First-principles data

- Cu2TbAg6K5F32 (P2, #3): HSE06 hybrid DFT cell volume (46 atoms) 769.1 Å³, volume per atom 16.72 Å³
- CsSr2F5 (I4/mmm): r2SCAN+rVV10+SOC unit cell volume 306.3 Å³, number of formula units Z 2
- PtTeSe2S2 (P1, #1): rVV10 cell volume 141.3 Å³, number of atoms in the cell 6, volume per atom 23.56 Å³
- Cs2KCu2Br7 (I4/mmm): r2SCAN+rVV10 unit cell volume (Z = 2) 724.8 Å³, volume per atom 30.20 Å³
- MnLa3LiSb4 (I212121, #24): r2SCAN meta-GGA unit cell volume (Z = 4) 1031 Å³
- Bi2FeGaO6 (R3): r2SCAN+U unit cell volume (hexagonal axes, Z = 3) 371.4 Å³, volume per atom 12.38 Å³
- Ba2TbNbO6 (I4/m): DFT (PBEsol) conventional cell volume 298.2 Å³, number of atoms in the cell 20, volume per atom 14.91 Å³
- Sr4Ba (R-3m, #166): OFR2 cell volume (hexagonal axes) 825.4 Å³, number of formula units Z 3
- BiSbSTe2 (P2/m, #10): SCAN+rVV10 unit-cell volume 307.5 Å³, number of formula units Z 2
- NbVCS (R3m, #160): DFT (PBEsol) volume of the conventional unit cell (hexagonal axes, 12 atoms) 148.3 Å³, volume per atom 12.36 Å³
- AlMgTlCl6 (P312, #149): r2SCAN meta-GGA unit-cell volume 246.0 Å³, number of atoms in the cell 9
- Ga4InIrDy (P4/mmm, #123): DFT (PBEsol) cell volume V 129.4 Å³, number of formula units Z 1
- AcHO (P-43m): r2SCAN meta-GGA volume of the conventional unit cell (12 atoms) 214.1 Å³, volume per atom 17.84 Å³
- TiScS (P4/nmm, #129): r2SCAN meta-GGA unit cell volume (Z = 2) 108.8 Å³
- Ti6C5S (C2/m, #12): GFN1-xTB (tight binding) cell volume V 257.4 Å³, number of formula units Z 2
- Sn3MoHfSe10 (Cm, #8): r2SCAN+rVV10 volume of the conventional unit cell 750.5 Å³, number of atoms in the cell 30